First-principles data

compound & space group & case & theory & remark & result \\
\hline
Na$_{2}$CrCl$_{6}$ & No. 14 & - & r2SCAN+U & - & effective mass of electrons 3.70 m_e \\
Au$_{4}$CuGa & No. 65 & - & HSE & doubtful: it includes the strain energy of another functional's geometry & formation enthalpy -0.11 eV per atom \\
Pt$_{12}$AlSn$_{3}$ & No. 123 & - & r²SCAN & metallic, and in good metals electrons carry most of the heat & K/G 3.07; longitudinal sound velocity 4.28 km/s; shear sound velocity 2.04 km/s; Debye velocity 2.30 km/s; T$_{D}$ 272 K; minimum phonon thermal conductivity 0.74 W/(m K) \\
Mg$_{2}$ZnBi$_{2}$ & No. 156 & - & rev-vdW-DF2 & doubtful: it includes the strain energy of another functional's geometry & formation enthalpy -0.07 eV per atom \\
SrCa$_{8}$As$_{6}$ & No. 148 & Ca$_\text{i}$ & HSE & further charges may be stable & (+2/+1) charge transition level above the VBM 1.81 eV; (+2/+1) charge transition level below the CBM 0.24 eV; (+1/0) charge transition level above the VBM 1.99 eV; donor ionization energy (+1/0) 0.06 eV \\
La$_{2}$AsSb & No. 123 & - & r²SCAN & - & formation enthalpy -1.64 eV per atom \\
TiSe$_{2}$(0001) [P-3m1] on NaO(10-10) [P-62m], fit 2 & - & - & r2SCAN+rVV10 with HSE06 band edges & this method failed a lab check: a barrier's change between two metals on one substrate & electron Schottky barrier 2.80 eV; hole Schottky barrier 1.17 eV \\
Ba$_{2}$CrNbS$_{6}$ & No. 12 & - & r2SCAN and HSE06 & - & highest polar longitudinal optical phonon frequency 405 1/cm \\
cubic Sc$_{2}$O$_{3}$ & No. 206 & Sc vacancy diffusion, ion charge: 3, path: the easiest & HSE06 on a learned potential's paths & - & migration energy barrier 2.34 eV \\
Li$_{8}$PbO$_{6}$ & No. 148 & Vac$_\text{Li}$, 18f site, fractional coordinates 0.02, 0.37, 0.88 & r2SCAN with HSE06 band edges & further charges may be stable & unpaired-electron count n$_{unp}$ at a net charge of 0 1; unpaired-electron count n$_{unp}$ at a net charge of -1 0.00 \\
C$_{13}$H$_{9}$N$_{7}$O$_{8}$S$_{2}$Zn & No. 15 & - & r2SCAN+rVV10 & - & volume 10.8 Å3/atom \\
CrN(100) [Fm-3m]/GeTe(11-20) [R3m] interface & - & - & r2SCAN+rVV10 & - & work of separation 0.83 J/m2; shortest interatomic distance across the interface 2.66 Å; interface dipole Δ -0.37 eV \\
NaPaPuS$_{4}$ & No. 74 & - & HSE & - & computed direct gap E$_{g}$^dir 1.63 eV \\
Ti$_{6}$P$_{2}$N & No. 12 & - & r²SCAN & - & mean Ti Bader volume 11.9 Å³; mean P Bader volume 20.7 Å³; mean N Bader volume 11.5 Å³ \\
LaHfNi$_{10}$ & No. 47 & - & r²SCAN & - & La magnetic moment -0.07 μB; Hf magnetic moment -0.09 μB \\
Sr$_{4}$Zn$_{3}$Al & No. 25 & (100) surface, outermost layer Sr$_{2}$Zn$_{2}$, subsurface Sr$_{2}$ZnAl and, on the other side, outermost layer Sr$_{2}$ZnAl, subsurface Sr$_{2}$Zn$_{2}$ & r²SCAN & - & mean surface excess energy per unit area 0.64 J/m2; average tensile surface stress (τ$_{11}$ + τ$_{22}$)/2 0.1 N/m \\
anhydrite (CaSO$_{4}$) & No. 63 & at a temperature of 600 K & r²SCAN & - & lattice thermal conductivity κ$_{pure}$ of isotopically pure material 2.7 W/(m K); constant-volume volumetric heat capacity ρc_v 2.80 MJ/(m³ K) \\
Ca$_{2}$Ag$_{7}$Al$_{3}$ & No. 10 & - & r²SCAN & - & V$_{zz}$ at the Ca nucleus 1.90 ×10²¹ V/m²; EFG asymmetry parameter η at the Ca site 0.33; magnitude of C$_{Q}$(Ca) 1.87 MHz; max. NQR freq. (Ca) 0.397 MHz \\
Bi$_{3}$Te$_{4}$O$_{10}$Cl$_{5}$ & No. 12 & - & r2SCAN+rVV10 & - & energy above the hull (EAH) 10 meV/atom; cohesive energy (E$_{coh}$) 3.64 eV per atom; ρ$_{calc}$ 6.03 g/cm^3; DFT+SOC formation energy -1.168 eV per atom \\
Hf$_{3}$GaC & No. 63 & - & r²SCAN & metallic, and in good metals electrons carry most of the heat & K/G 1.42; longitudinal sound velocity 5.02 km/s; shear sound velocity 3.03 km/s; Debye velocity 3.35 km/s; T$_{D}$ 388 K; minimum phonon thermal conductivity 0.93 W/(m K) \\
glassy Hf$_{0.51}$Al$_{0.33}$Zr$_{0.16}$O$_{1.835}$ & - & - & r²SCAN & a learned potential made the glass & static relative permittivity ε$_{r}$ 16.839 \\
K$_{2}$PaI$_{2}$Br$_{4}$ & No. 12 & - & r2SCAN+rVV10 & - & saturation magnetisation μ_0M_s 0.034 T \\
GdAgCu$_{4}$ & No. 216 & - & HSE & - & N(E) within ~0.4 eV of E$_{F}$ 0.371 states/eV per atom; spin polarization around the Fermi energy -13.94 %; largest local magnetic moment (spin contribution) 7.148 μB \\
SrPdPtSn$_{2}$ & No. 119 & - & r²SCAN & - & CIE L* 75; a* 3; b* 17; chroma in the CIE L*a*b* colour space 17 \\